- RbNaHfS3 in C2/c, #15: HSE06 calculated min. direct gap 3.23 eV, calculated band gap with SOC 3.11 eV, calculated lowest direct bandgap including spin-orbit interaction 3.23 eV
- Ag2H2P2O7 in Fddd: r2SCAN c-axis hole effective mass 4.5 m₀, effective mass of holes in the a direction 5.2 m₀, mh* (∥ b) 16 m₀
- Cs3CeU2Te6 in C2/m, #12: r²SCAN+rVV10 average volume per atom 41.7 Å³ per atom
- RbAl(SeO3)(SeO4) in R-3m: r2SCAN hole effective mass in the ab plane 1.4 m₀